First-principles data

At the r2SCAN level, ScZrMnCo3 (R3m, rhombohedral) shows an energy above hull of 43 meV/atom, a cohesive energy of 4.78 eV/atom, a states at Fermi level of 0.68 per eV per atom, an unenhanced Sommerfeld coefficient of 9.60 mJ/(mol K²) and a density of 7.15 g/cm³.
At the r2SCAN level, Y3Rh7As4 (C2/m, monoclinic) shows an energy above hull of 0.0 meV/atom, a cohesive energy of 5.41 eV/atom, a states at Fermi level of 0.59 per eV per atom, an unenhanced Sommerfeld coefficient of 19.5 mJ/(mol K²) and a density of 9.08 g/cm³.
At the r2SCAN level, Ca3Pd2Ga7 (R-3m, rhombohedral) shows an energy above hull of 78 meV/atom, a cohesive energy of 3.44 eV/atom, a states at Fermi level of 0.46 per eV per atom, an unenhanced Sommerfeld coefficient of 13.0 mJ/(mol K²) and a density of 5.97 g/cm³.
At the r2SCAN level, Ru2ZrGa (P4/mmm, tetragonal) shows an energy above hull of 2 meV/atom, a cohesive energy of 5.88 eV/atom, a states at Fermi level of 0.53 per eV per atom, an unenhanced Sommerfeld coefficient of 4.96 mJ/(mol K²) and a density of 9.87 g/cm³.
At the r2SCAN level, Sc3CS2 (C2/m, monoclinic) shows an energy above hull of 0.0 meV/atom, a cohesive energy of 6.04 eV/atom, a states at Fermi level of 0.31 per eV per atom, an unenhanced Sommerfeld coefficient of 4.32 mJ/(mol K²) and a density of 3.64 g/cm³.
According to r2SCAN, Ti3Rh5Pd (P63/mcm) has an energy above hull of 59 meV/atom, a cohesive energy of 5.76 eV/atom, a states at Fermi level of 0.65 per eV per atom, an unenhanced Sommerfeld coefficient of 13.77 mJ/(mol K²) and a density of 9.80 g/cm³.
According to r2SCAN, TiTaW4 (Cmmm) has an energy above hull of 14 meV/atom, a cohesive energy of 7.50 eV/atom, a states at Fermi level of 0.67 per eV per atom, an unenhanced Sommerfeld coefficient of 9.42 mJ/(mol K²), a density of 16.48 g/cm³ and a formation energy with spin-orbit coupling of -0.070 eV/atom.
According to r2SCAN, Mg2CuGa6 (C2/m, monoclinic) has an energy above hull of 81 meV/atom, a cohesive energy of 2.76 eV/atom, a states at Fermi level of 0.33 per eV per atom, an unenhanced Sommerfeld coefficient of 6.93 mJ/(mol K²) and a density of 5.64 g/cm³.
According to r2SCAN+U+rVV10, NaTl3Mn2Cl9 (P-3m1, trigonal) has an energy above hull of 42 meV/atom, a states at Fermi level of 0.14 per eV per atom, an unenhanced Sommerfeld coefficient of 5.0 mJ/(mol K²), a density of 4.73 g/cm³ and a formation energy with spin-orbit coupling of -1.380 eV/atom.
According to r2SCAN, ordered SrIn0.5Ga1.5 (Cm, monoclinic) has an energy above hull of 61 meV/atom, a cohesive energy of 2.96 eV/atom, a states at Fermi level of 0.18 per eV per atom, an unenhanced Sommerfeld coefficient of 1.26 mJ/(mol K²) and a density of 5.51 g/cm³.
According to r2SCAN, MgPt2Ga2 (Pmmn) has an energy above hull of 24 meV/atom, a cohesive energy of 4.48 eV/atom, a states at Fermi level of 0.32 per eV per atom, an unenhanced Sommerfeld coefficient of 3.75 mJ/(mol K²), a density of 11 g/cm³ and a formation energy with spin-orbit coupling of -0.703 eV/atom.
According to r2SCAN, TiZn3 (Pmmn, orthorhombic) has an energy above hull of 62 meV/atom, a cohesive energy of 2.44 eV/atom, a states at Fermi level of 0.56 per eV per atom, an unenhanced Sommerfeld coefficient of 5.32 mJ/(mol K²) and a density of 6.86 g/cm³.
At the r2SCAN level, PdAsTe (P213, cubic) shows an energy above hull of 33 meV/atom, a cohesive energy of 3.39 eV/atom, a states at Fermi level of 0.50 per eV per atom, an unenhanced Sommerfeld coefficient of 3.54 mJ/(mol K²), a density of 7.94 g/cm³ and a formation energy with spin-orbit coupling of -0.301 eV/atom.
At the r2SCAN level, Sc2Mo4In3C3 (C2/c, monoclinic) shows an energy above hull of 1 meV/atom, a cohesive energy of 5.40 eV/atom, a states at Fermi level of 0.51 per eV per atom, an unenhanced Sommerfeld coefficient of 14.3 mJ/(mol K²) and a density of 7.62 g/cm³.
At the r2SCAN level, BaRhPdIn2 (P4/nmm, tetragonal) shows an energy above hull of 33 meV/atom, a cohesive energy of 3.86 eV/atom, a states at Fermi level of 0.57 per eV per atom, an unenhanced Sommerfeld coefficient of 6.65 mJ/(mol K²) and a density of 7.91 g/cm³.
According to r2SCAN, CaRhSi (P4/nmm, tetragonal) has an energy above hull of 12 meV/atom, a cohesive energy of 4.96 eV/atom, a states at Fermi level of 0.45 per eV per atom, an unenhanced Sommerfeld coefficient of 3.21 mJ/(mol K²) and a density of 4.85 g/cm³.
At the r2SCAN level, BaRh2Zn5 (Immm) shows an energy above hull of 88 meV/atom, a cohesive energy of 2.86 eV/atom, a states at Fermi level of 0.42 per eV per atom, an unenhanced Sommerfeld coefficient of 7.92 mJ/(mol K²) and a density of 6.94 g/cm³.
At the r2SCAN level, CaIr2Al2 (P4/mbm, tetragonal) shows an energy above hull of 45 meV/atom, a cohesive energy of 5.52 eV/atom, a states at Fermi level of 0.27 per eV per atom, an unenhanced Sommerfeld coefficient of 3.25 mJ/(mol K²), a density of 9.91 g/cm³ and a formation energy with spin-orbit coupling of -0.797 eV/atom.
According to r2SCAN, YMnC2 (Amm2, orthorhombic) has an energy above hull of 0.0 meV/atom, a cohesive energy of 6.00 eV/atom, a states at Fermi level of 0.30 per eV per atom, an unenhanced Sommerfeld coefficient of 2.80 mJ/(mol K²) and a density of 5.45 g/cm³.
At the r2SCAN level, Ba2RhN2 (I4/mmm, tetragonal) shows an energy above hull of 101 meV/atom, a cohesive energy of 4.35 eV/atom, a states at Fermi level of 0.68 per eV per atom, an unenhanced Sommerfeld coefficient of 7.95 mJ/(mol K²) and a density of 6.01 g/cm³.
According to r2SCAN, VWMo (C2/m) has an energy above hull of 5 meV/atom, a cohesive energy of 6.20 eV/atom, a states at Fermi level of 0.50 per eV per atom, an unenhanced Sommerfeld coefficient of 3.57 mJ/(mol K²), a density of 12.29 g/cm³ and a formation energy with spin-orbit coupling of -0.102 eV/atom.
At the r2SCAN level, ZrMn3 (R-3m, rhombohedral) shows an energy above hull of 49 meV/atom, a cohesive energy of 3.92 eV/atom, a states at Fermi level of 0.66 per eV per atom, an unenhanced Sommerfeld coefficient of 6.20 mJ/(mol K²) and a density of 6.63 g/cm³.
According to r2SCAN, Pd4SnTe (Cmcm, orthorhombic) has an energy above hull of 100 meV/atom, a cohesive energy of 4.02 eV/atom, a states at Fermi level of 0.31 per eV per atom, an unenhanced Sommerfeld coefficient of 4.44 mJ/(mol K²), a density of 10.4 g/cm³ and a formation energy with spin-orbit coupling of -0.356 eV/atom.
According to r2SCAN, CuAu8In2 (C2/m, monoclinic) has an energy above hull of 21 meV/atom, a cohesive energy of 3.37 eV/atom, a states at Fermi level of 0.27 per eV per atom, an unenhanced Sommerfeld coefficient of 7.0 mJ/(mol K²), a density of 15.85 g/cm³ and a formation energy with spin-orbit coupling of -0.095 eV/atom.